First-principles data

With r²SCAN+rVV10, we obtain for a two-dimensional structure of CaGe2As2 (R-3m, no. 166) (3 layers thick) an energy of cleavage of 0.8 J/m^2.

Calculations on a sheet of In2TeSe (Cm) (4 layers) with r²SCAN+D3(BJ) yield an energy of cleavage of 0.4 J/m^2.

Calculations on a sheet of PtSSe (P-3m1) (2 layers) with rev-vdW-DF2 yield an energy of cleavage of 0.5 J/m^2.

Calculations on a two-dimensional structure of FeTa2S6 (C2/m, no. 12) (1 ML) with r²SCAN+rVV10 yield an energy of cleavage of 0.3 J/m^2.